{"formula": "Ti3MoGa2", "sg": "Cmmm", "xc": "r2SCAN-L", "cell volume (12 atoms) [Å³]": 187.6}
{"formula": "Ti2InGa", "sg": "No. 123", "xc": "MS1", "cell volume [Å³]": 68.92, "number of formula units Z": 1, "volume per atom [Å³]": 17.23}
{"formula": "Co2Mn3CrO8", "sg": "No. 166", "xc": "r2SCAN", "cell volume (hexagonal axes, Z = 3) [Å³]": 437.2, "volume per atom [Å³]": 10.41}
{"formula": "zincblende zinc oxide", "xc": "LDA", "cell volume [Å³]": 92.02, "number of atoms in the cell": 8, "volume per atom [Å³]": 11.50}
{"formula": "Y2ScGaN4", "sg": "R3m", "xc": "PBEsol", "cell volume (hexagonal axes) [Å³]": 294.2, "number of formula units Z": 3, "volume per atom [Å³]": 12.26}
{"formula": "ScCu3", "sg": "Pm-3m", "xc": "r2SCAN", "cell volume (Z = 1) [Å³]": 57.12}
{"formula": "HfWZr2S8", "sg": "No. 12", "xc": "MACE-MPA-0 (machine-learned potential)", "cell volume [Å³]": 527.4, "number of formula units Z": 2}
{"formula": "K2CoMnS4", "sg": "No. 21", "xc": "r2SCAN", "cell volume [Å³]": 359.4, "number of atoms in the cell": 16, "volume per atom [Å³]": 22.46}
{"formula": "ZnOsO4", "sg": "No. 13", "xc": "MACE-MPA-0 (machine-learned potential)", "cell volume (12 atoms) [Å³]": 135.6, "volume per atom [Å³]": 11.30}
{"formula": "Ba2Pd3PtGa4", "sg": "No. 115", "xc": "r2SCAN", "cell volume [Å³]": 212.3, "number of atoms in the cell": 10}
{"formula": "rocksalt yttrium arsenide", "xc": "r2SCAN", "cell volume [Å³]": 197.6, "number of atoms in the cell": 8}
{"formula": "LaTb18Os35Si36", "sg": "C2", "xc": "r2SCAN", "cell volume [Å³]": 3044, "number of formula units Z": 2}
{"formula": "CaLuZn4", "sg": "No. 216", "xc": "PET-OMat-S (machine-learned potential)", "cell volume [Å³]": 460.7, "number of formula units Z": 4}
{"formula": "HgZnSn2O6", "sg": "No. 146", "xc": "SevenNet-0 (machine-learned potential)", "cell volume (hexagonal axes) [Å³]": 388.4, "number of formula units Z": 3}
{"formula": "AlSCl", "sg": "No. 29", "xc": "r2SCAN+rVV10", "cell volume (12 atoms) [Å³]": 284.3, "volume per atom [Å³]": 23.69}
{"formula": "OsSbS", "sg": "No. 14", "xc": "PET-OMAD-S (machine-learned potential)", "cell volume [Å³]": 219.9, "number of atoms in the cell": 12, "volume per atom [Å³]": 18.33}